Simulation summary

| formula | symmetry | case | theory | remark | result |
|---|---|---|---|---|---|
| C16H14N2S3 | P-1, No. 2 | - | r²SCAN+rVV10 shifted to the HSE06 gap | - | direct absorption edge (α = 1 μm⁻¹) 4.32 eV; theoretical optical absorption onset relative to E_g 0.03 eV; direct absorption edge (α = 10 μm⁻¹) 4.44 eV; optical absorption coefficient for vertical transitions at a wavelength of 589 nm 0.00 per μm; ideal PCE at 0.5 μm absorber thickness (direct transitions only) 0.0 % |
| GaAlP2 | P-4m2 | interstitial Al | HSE06 | further charges may be stable | transition level ε(0/+) measured from the VBM 2.22 eV; transition level ε(0/+) measured down from the CBM 0.07 eV |
| C9H7Mo2N7O6 | P-1, No. 2 | - | r²SCAN+rVV10 shifted to the HSE06 gap | - | refractive index in the long-wavelength limit 1.95; high-frequency dielectric constant 3.81; n at 589 nm 2.02; zero-frequency electronic birefringence Δn(0) 0.410; birefringence value (Δn) at λ = 589 nm 0.473; ν_d 18 |
| Cu2FeO7Sr2Y | Ima2, No. 46 | - | r²SCAN+U | - | bulk modulus B_0 126 GPa |
| TeF4 (tellurium(IV) fluoride) | P212121, No. 19 | - | DD-r²SCANH with spin-orbit coupling | - | theoretical band gap 7.8 eV |
| Al2CuHf6 | P-62m, No. 189 | - | r²SCAN | - | shear elastic modulus 73.1 GPa; modulus of elasticity in tension 184 GPa; Poisson ratio 0.26; mass per unit volume 11.1 g cm⁻³; modulus of hydrostatic compression 125 GPa; universal anisotropy 0.07 |
| AlHf2Ni6 | P-3m1, No. 164 | - | r²SCAN | - | hyperbolic spectral bandwidth Δ(ħω) 0.00 eV; average imaginary part of the interband relative permittivity (800–2500 nm) 43 |
| Cs6ZnCoO5 | Cm | - | r²SCAN+U+rVV10 | - | magnitude of C_Q(Co) 50.4 MHz; highest NQR transition frequency for Co 10.1 MHz |
| Ag2MnSnS4 | Pmn21 | - | r²SCAN | - | E(VB) − E(VB−1) in the spin channel of the valence-band maximum 0.00 eV |
| GdTa7O19 | P-6c2 | - | r²SCAN | - | mass per unit volume 8.60 g cm⁻³; energy relative to competing phases -7 meV atom⁻¹; atomisation energy per atom 7.41 eV atom⁻¹ |
| Al2Cu2SeTe3 | C2, No. 5 | - | r²SCAN | - | κ_L along a at 300 K (BTE, r2SCAN) 8.03 W m⁻¹ K⁻¹; lattice thermal conductivity along the b axis at 300 K (BTE, r2SCAN) 7.08 W m⁻¹ K⁻¹; lattice thermal conductivity along the c axis at 300 K (BTE, r2SCAN) 7.81 W m⁻¹ K⁻¹; mean free path above which phonons carry half of the heat at 300 K (Boltzmann transport, r²SCAN) 155.6 nm; directionally averaged lattice thermal conductivity κ_l at 300 K for a monoisotopic composition (Peierls–Boltzmann equation, r2SCAN) 7.79 W m⁻¹ K⁻¹; 4-phonon to total scattering rate ratio for heat-carrying modes (phonon BTE, r2SCAN, 300 K) 13.5 % |
| Cd3MgS3Se | P3m1, No. 156 | at a pressure of 1 GPa | LDA | - | wavenumber of the lowest-lying optical phonon at the Brillouin zone centre (negative if imaginary) 30.42 cm^-1 |